Simulation summary

| formula | space group | functional | result |
|---|---|---|---|
| 1:2 ordered perovskite barium magnesium niobate | - | r2SCAN with the gap of HSE06, with independent particles | film's extinction coefficient k at 193 nm 1.32; film's refractive index n at 193 nm 2.43 |
| Ga2SiTe | I-42d | r2SCAN with the gap of HSE06, with independent particles | film's extinction coefficient k at 193 nm 2.62; film's refractive index n at 193 nm 1.12 |
| Bi3Sr5 | P6_3/mcm | r2SCAN+rVV10, with independent particles | film's extinction coefficient k at 193 nm 1.59; film's refractive index n at 193 nm 0.97; thickness for an optical density of 3 at 193 nm 71 nm |